Calculated properties

We ran SevenNet-0 (machine-learned potential) on magnesium zirconium nickel antimonide (MgZrNi₂Sb₂) (space group R3m) and found that its unit cell volume (hexagonal axes, Z = 3) is 345.0 Å³. We ran PBEsol on cobalt hafnium silicide (Co₂HfSi₂) (space group I4/mmm) and found that its volume of the conventional unit cell is 129.7 Å³ and its number of atoms in the cell is 10. We ran r2SCAN+U on zirconium titanium oxide (Zr₇Ti₂O₉) (space group P6̄2m) and found that its conventional cell volume is 223.6 Å³, its number of formula units Z is 1 and its volume per atom is 12.42 Å³. When the Ta-Nb-Pt compound Ta₃Nb₃Pt₂ (space group R32) is calculated with PBEsol, the unit cell volume (hexagonal axes) is 405.5 Å³ and the number of formula units Z is 3.